Computed values

According to r2SCAN, ScPt4In intermetallic (Amm2) has a cell volume V of 197.0 Å³ and a number of formula units Z of 2.